Calculated properties

Task: estimate the PBEsol result for Li2CN2 [I4/mmm] (-1.5% biaxial strain in the (001) plane).
Answer: B0 56 GPa

Task: estimate the PBE+U result for Mg₂FeNbO₆ (magnesium iron niobium oxide) [P2₁/m, #11].
Answer: maximum spin magnetic moment on a single atom 4.290 Bohr magnetons

Task: estimate the r2SCAN+U, with Gd³⁺ and U = 5 eV result for GdP₅ (gadolinium phosphide) [P2₁/m, #11] (U: 5, valence: 3).
Answer: energy gap Eg including the 4f states at the r2SCAN+U level 0.17 eV

Task: estimate the r2SCAN result for Na₂SnS₃ (sodium tin sulfide) [Cc, #9].
Answer: E_form -0.97 eV per atom

As measured, KNO3 (rhomb) has a formation enthalpy of -494.5 kJ/mol (298 K).
Q: What does HSE06 give for nitrate of potash [R3m, #160]?
A: The E_form is -0.98 eV per atom.

Q: What does r2SCAN give for boron thiophosphate [I222, #23]?
A: The electron effective mass for density of states calculations is 1.87 m0, the r2SCAN electron effective mass mn* (minimum over directions) is 0.75 m0, the heaviest principal electron mass is 3.89 m0, the splitting between the lowest and next conduction bands at the conduction band minimum is 1.85 eV, the valence-band DOS effective mass is 2.85 m0 and the smallest principal effective mass of holes is 0.99 m0.

Task: estimate the LDA result for PtAg₂H₂ (platinum silver hydride) [C2/m, #12].
Answer: atomic volume 11.1 Å³ per atom

Q: What does r2SCAN+rVV10 give for Cs₂HgSe₂ (cesium mercury selenide) [Pbam, #55]?
A: The E_form is -1.05 eV per atom.

Task: estimate the PBE result for Cs₂HgO₂ (cesium mercury oxide) [I4/mmm, #139].
Answer: harmonic average of the effective mass of holes over crystal directions 1.724 m0

Task: estimate the PBEsol result for TlI [Cmcm] (remark: without LO-TO splitting).
Answer: maximum zone-center phonon frequency (no LO-TO splitting) 72 cm^-1

Task: estimate the PW91 result for rocksalt strontium sulphide [Fm3̄m, #225] (ε_[001] = -0.5%, uniaxial) (remark: doubtful).
Answer: average electron effective mass 0.41 m0

Task: estimate the r2SCAN+U result for Li₆CuFe₂O₁₀ (lithium copper iron oxide) [P1̄, #2].
Answer: density 2.90 g/cc and signed distance to the hull of all other phases (positive above) 223 meV per atom

Task: estimate the HSE06 result for cesium tin tribromide [R3c, #161].
Answer: theoretical min. direct gap 1.96 eV

Q: What does r2SCAN+rVV10 give for S₆SnTe₂ [R3̄, #148]?
A: The density is 3.95 g/cc, the signed distance to the hull of all other phases (positive above) is 47 meV per atom and the cohesive energy is 3.12 eV per atom.

Task: estimate the r2SCAN result for the Sm-Pd-Bi compound Sm₃Pd₃Bi₄ [I4̄3d, #220] (remark: 4f moments left out).
Answer: net spin moment 0.00 μB/atom

Q: What does r2SCAN give for Cu3TeS3Br [R3m]?
A: The atomic volume is 20.6 Å³ per atom.